According to HSEsol, LaRuPbSi (space group P2₁/m, #11) has a volume of the unit cell of 172.9 Å³, a number of atoms in the cell of 8 and a volume per atom of 21.62 Å³. At the GGA-PBEsol level, lanthanum dicarbide (space group Fmmm, #69) shows a unit cell volume (12 atoms) of 197.8 Å³ and a volume per atom of 16.48 Å³. At the rigid-ion Morse (force field) level, zinc metagermanate (space group R32, #155) shows a unit cell volume (hexagonal axes, 30 atoms) of 288.7 Å³. At the GGA-PBEsol level, Cu₂CoPtAl₄ (space group Cmmm, #65) shows a conventional cell volume (16 atoms) of 205.7 Å³. At the GGA-PBE level, Ga4AsSb3 (space group P-43m) shows a unit-cell volume of 227.2 Å³ and a number of formula units Z of 1. According to GGA-PBE, C15 ZrZn₂ (space group Fd-3m, #227) has a unit cell volume of 405.1 Å³ and a number of atoms in the cell of 24. At the r2SCAN+rVV10 level, Ti3V2Ge3 (space group P63/mcm) shows a unit cell volume of 240.2 Å³, a number of formula units Z of 2 and a volume per atom of 15.01 Å³. At the GGA-PBEsol level, CaYCuTe3 (space group P21/m) shows a unit cell volume of 337.7 Å³, a number of formula units Z of 2 and a volume per atom of 28.14 Å³. At the rVV10 level, HfMoS3Te (space group P3m1) shows a conventional cell volume of 131.7 Å³ and a number of atoms in the cell of 6. At the r2SCAN+rVV10 level, Rb2TeI2Cl4 (space group C2/m) shows a conventional cell volume (Z = 2) of 607.0 Å³. At the GGA-PBEsol level, D022 TiAl3 (space group I4/mmm) shows a unit cell volume (Z = 2) of 124.3 Å³. According to PET-OMAD-S+D3(BJ) (machine-learned potential), CaMgCl₄ (space group C2/m, #12) has a volume of the unit cell (12 atoms) of 279.7 Å³ and a volume per atom of 23.31 Å³.